{"compound": "Zn4P6N12S", "space_group": "I-43m, No. 217", "system": "uniaxial strain ∥ [111]: -3%", "method": "DFT-r2SCAN", "remark": "doubtful", "harmonic mean of the directional hole effective masses [m0]": 1.936}
{"compound": "SnCaS3", "space_group": "R-3, No. 148", "system": "for T = 600 K", "method": "DFT-r2SCAN", "κ_lat [W/(m·K)]": 1.9, "κL (isotopically pure) [W/(m·K)]": 2.0, "lattice thermal conductivity at a grain size of 100 nm [W/(m·K)]": 1.5, "lattice heat diffusivity [mm²/s]": 1.2, "volumetric heat capacity at constant volume [MJ/(m³ K)]": 1.69, "heat-capacity-weighted anharmonic phonon linewidth as a percentage of frequency": 5.0}
{"compound": "SrNiOS", "space_group": "P4/nmm", "method": "r²SCAN shifted to the HSE06 gap", "calculated optical absorption onset relative to Eg [eV]": 0.59, "direct-transition absorption onset at α = 10 × 10⁴ cm⁻¹ [eV]": 4.08, "direct optical absorption coefficient α at λ = 589 nm [per μm]": 0.00, "photovoltaic efficiency limit of a 0.5 μm film from direct optical transitions [%]": 4.5}
{"compound": "PdIrTi6", "space_group": "I4/mmm, No. 139", "method": "DFT-r2SCAN", "volume-specific absorption cross-section σ_abs/V of a small sphere in H₂O (400–700 nm) [μm²/μm³]": 14, "volume-specific absorption cross-section σ_abs/V of a small sphere in H₂O (700–1350 nm) [μm²/μm³]": 4.2}
{"compound": "ScCuGe", "space_group": "P-62m", "method": "DFT-r2SCAN", "K0 [GPa]": 114}
{"compound": "AuTi3", "space_group": "P4/mmm, No. 123", "method": "DFT-r2SCAN", "lattice parameter a [Å]": 2.962, "c-axis lattice parameter [Å]": 7.759, "volumetric mass density [g/cm^3]": 8.309, "average distance from each atom to its closest neighbor [Å]": 2.854, "shortest bond length from Au to its first coordination sphere [Å]": 2.854, "d_max from Au to its first coordination shell [Å]": 2.962}
{"compound": "CsW2NO2F14", "space_group": "P-1, No. 2", "system": "(10-1) face", "method": "r²SCAN+rVV10", "remark": "perhaps lowered by a distortion", "surface energy per unit area [J m-2]": 0.2}
{"compound": "Si2Te", "space_group": "Cmcm", "method": "DFT-HSE06", "remark": "without spin-orbit coupling", "calculated electronic band gap [eV]": 0.0}
{"compound": "BiSn5Sb4", "space_group": "I4/mmm, No. 139", "method": "r²SCAN+rVV10", "perceptual lightness L*": 94, "CIELAB red-green coordinate a*": 0.00, "CIELAB b*": -1, "C* value in CIELAB color space": 1}
{"compound": "Au2ZrTe3", "space_group": "P21/m", "method": "r²SCAN+rVV10", "E_f [eV per atom]": -0.5}
{"compound": "MnMgY2O6", "space_group": "C2/m, No. 12", "method": "r²SCAN+U", "K0 [GPa]": 169}
{"compound": "TaSi2(0001) on an InAs(110) substrate", "method": "r²SCAN+rVV10", "closest atomic contact across the interface [Å]": 2.35, "interface dipole barrier [eV]": 0.09}
{"compound": "ordered MgS0.5Te0.5", "space_group": "P3m1, No. 156", "system": "1 GPa", "method": "DFT-r2SCAN", "cell volume per atom [Å3/atom]": 27}
{"compound": "Si1−xSnx (x = 0.125)/Si0.59375Ge0.34375Sn0.0625 heterostructure, coherently strained to (001)-oriented Si0.8125Ge0.1875", "method": "HSE06 + spin-orbit coupling", "conduction band offset Ec(Si0.59375Ge0.34375Sn0.0625) − Ec(Si0.875Sn0.125) [eV]": 0.141, "valence band offset Ev(Si0.875Sn0.125) − Ev(Si0.59375Ge0.34375Sn0.0625) [eV]": -0.0801, "calculated energy gap of Si0.875Sn0.125 [eV]": 0.692, "calculated energy gap of Si0.59375Ge0.34375Sn0.0625 [eV]": 0.753}
{"compound": "Hf0.38Si0.28Zr0.26Ta0.08O2.04 glass", "method": "r²SCAN with HSE06's shift", "remark": "a learned potential made the glass", "calculated Eg (Tauc) [eV]": 5.34, "refractive index n at λ = 633 nm": 1.940}
{"compound": "Mo15S19", "space_group": "P63/m, No. 176", "method": "DFT-r2SCAN", "net magnetization [μB/atom]": 0.0}